DFT results

Compound	Symmetry	Method	Remark	Result
InNb5	#189	DFT (PBEsol)	-	density 8.757 g/cm³; mean distance to the nearest neighbour 2.922 Å; lattice constant a 5.085 Å; lattice constant c 4.906 Å; mean distance from the Nb site to its 12 nearest neighbours 2.957 Å
ZnBiI	Cmcm	r2SCAN+D3(BJ)	-	density 6.208 g/cm³; mean distance to the nearest neighbour 2.683 Å; lattice constant a 4.782 Å; lattice constant b 20.96 Å; lattice constant c 4.284 Å; mean distance from the Bi site to its 4 nearest neighbours 2.828 Å
Hf3O4	#2	r2SCAN meta-GGA	-	density 10.77 g/cm³; energy above competing phases 61 meV/atom; cohesive energy 7.56 eV/atom; states at Fermi level 0.07 per eV per atom
FeCeSb2	#12	r2SCAN meta-GGA	-	density 7.37 g/cm³
non-crystalline Si0.71Al0.29O1.72N0.09	-	r2SCAN+rVV10	a learned potential made the glass	density 2.457 g/cm³; Young's modulus 83.705 GPa; mean coordination of the cations 4.019; mean bond length 1.668 Å; formation energy -2.887 eV/atom
Cu5NiAl6	Cmmm	r2SCAN meta-GGA	-	density 5.890 g/cm³; mean distance to the nearest neighbour 2.523 Å; lattice constant a 4.123 Å; lattice constant b 12.38 Å; lattice constant c 5.948 Å; mean distance from the Cu site to its 8 nearest neighbours 2.548 Å
non-crystalline HfO2-Al2O3-TiO2 (molar ratio 78.2:11.7:10.1)	-	r2SCAN+rVV10	a learned potential made the glass	density 7.84 g/cm³
non-crystalline ZrO2-doped SiO2 (13 mol% ZrO2)	-	r2SCAN+rVV10	a learned potential made the glass	density 2.524 g/cm³; Young's modulus 59.307 GPa; mean coordination of the cations 4.105; mean bond length 1.678 Å; formation energy -3.037 eV/atom
ReSn3S6Se2	Pm	rev-vdW-DF2	-	density 5.395 g/cm³; mean distance to the nearest neighbour 2.517 Å; lattice constant a 6.520 Å; lattice constant b 3.660 Å; lattice constant c 11.51 Å; β of the conventional cell 90.52 °
MnFe6Ga	P-6m2	r2SCAN meta-GGA	-	density 7.87 g/cm³; energy above competing phases 118 meV/atom; cohesive energy 4.21 eV/atom; states at Fermi level 0.67 per eV per atom
half-Heusler ScPtSb	F-43m	r2SCAN+rVV10	-	density 9.47 g/cm³; energy above competing phases -250 meV/atom; cohesive energy 5.67 eV/atom
Nb4Pt2N3	#164	r2SCAN meta-GGA	-	density 11.76 g/cm³; energy above competing phases 222 meV/atom; cohesive energy 6.63 eV/atom; states at Fermi level 0.66 per eV per atom
Ca4Sb2S	#122	r2SCAN+rVV10	-	density 3.71 g/cm³; energy above competing phases 68 meV/atom; cohesive energy 4.02 eV/atom
Tc2Sr2BaO7	#139	r2SCAN meta-GGA	-	density 6.28 g/cm³; energy above competing phases -4 meV/atom; cohesive energy 5.71 eV/atom
ZnAs2Cl2	#10	rev-vdW-DF2	-	density 3.74 g/cm³; energy above competing phases 37 meV/atom
RhMnTe	#216	r2SCAN meta-GGA	-	density 8.20 g/cm³; energy above competing phases 25 meV/atom; cohesive energy 4.10 eV/atom; states at Fermi level 0.43 per eV per atom
non-crystalline Ta2O5-TiO2 (molar ratio 57.5:42.5)	-	r2SCAN+rVV10	a learned potential made the glass	density 6.79 g/cm³
a-Mo42Cu24Ta21Al13	-	r2SCAN meta-GGA	a learned potential made the glass	density 10.464 g/cm³; mean coordination 12.523; mean bond length 2.805 Å; formation energy 0.138 eV/atom
Cu6GdO8Cl	#225	r2SCAN meta-GGA	-	density 5.96 g/cm³; energy above competing phases -10 meV/atom; cohesive energy 4.46 eV/atom; states at Fermi level 0.11 per eV per atom
IrCuCsCl6	#149	DFT (PBEsol)	-	density 3.873 g/cm³; mean distance to the nearest neighbour 2.458 Å; lattice constant a 6.204 Å; lattice constant c 7.735 Å; mean distance from the Cu site to its 6 nearest neighbours 2.432 Å
Cu3AgSe2	#12	r2SCAN meta-GGA	-	density 7.237 g/cm³; mean distance to the nearest neighbour 2.471 Å; lattice constant a 15.16 Å; lattice constant b 3.899 Å; lattice constant c 8.519 Å; β of the conventional cell 123.7 °
Ir2NiCo9	#189	r2SCAN meta-GGA	-	density 11.77 g/cm³; mean distance to the nearest neighbour 2.472 Å; lattice constant a 4.404 Å; lattice constant c 8.177 Å; mean distance from Ni to its 12 nearest neighbours 2.556 Å; mean distance from Ir to its 12 nearest neighbours 2.564 Å
Al6MnC4	#164	r2SCAN meta-GGA	-	density 3.17 g/cm³; energy above competing phases 101 meV/atom; cohesive energy 5.16 eV/atom; states at Fermi level 0.07 per eV per atom
Cs3HgCl5	I4/mcm	r2SCAN+rVV10	-	density 4.16 g/cm³; energy above competing phases 9 meV/atom; cohesive energy 2.94 eV/atom
In2FeSe3S	#194	r2SCAN+rVV10	-	density 5.73 g/cm³; energy above competing phases 59 meV/atom; cohesive energy 3.63 eV/atom; states at Fermi level 0.25 per eV per atom
Co2Si3Te3	#148	r2SCAN+rVV10	-	density 6.29 g/cm³; energy above competing phases 139 meV/atom; cohesive energy 4.14 eV/atom
non-crystalline Ge32Se30S28Te10	-	r2SCAN+rVV10	a learned potential made the glass	density 3.816 g/cm³; Young's modulus 17.472 GPa; mean coordination 2.627; mean bond length 2.355 Å; formation energy -0.198 eV/atom
telluronevskite (Bi3TeSe2)	-	r2SCAN+rVV10	-	density 7.98 g/cm³; energy above competing phases 2 meV/atom; cohesive energy 2.91 eV/atom; states at Fermi level 0.05 per eV per atom
non-crystalline Se66Sb34	-	r2SCAN+rVV10	a learned potential made the glass	density 5.155 g/cm³; formation energy -0.138 eV/atom
Ag5Co3F14	R-3m	r2SCAN meta-GGA	-	density 5.48 g/cm³; cohesive energy 3.61 eV/atom; states at Fermi level 0.231 per eV per atom
W2Ti2NaN5	#166	r2SCAN meta-GGA	-	density 9.13 g/cm³; cohesive energy 6.17 eV/atom; states at Fermi level 0.21 per eV per atom
ZnMg4Ca2	#166	r2SCAN meta-GGA	elastically unstable	density 2.27 g/cm³